At the r2SCAN level, Sr2Zn3In4Ga (P-4m2) shows a real relative permittivity (n² − k²) at 633 nm of -6.3 and an absorptive part ε2 of the complex permittivity for 633 nm light of 21.
At the r2SCAN level, Ta2Ru5CuB2 (P4/mbm) shows a real relative permittivity (n² − k²) at 633 nm of 12 and an absorptive part ε2 of the complex permittivity for 633 nm light of 26.
At the r2SCAN level, Hf3Fe2Rh (P4/mmm) shows a real relative permittivity (n² − k²) at 633 nm of 4.6 and an absorptive part ε2 of the complex permittivity for 633 nm light of 19.
At the r2SCAN level, Mg2Pt3Zn4 (C2/m) shows a real relative permittivity (n² − k²) at 633 nm of -6.9 and an absorptive part ε2 of the complex permittivity for 633 nm light of 15.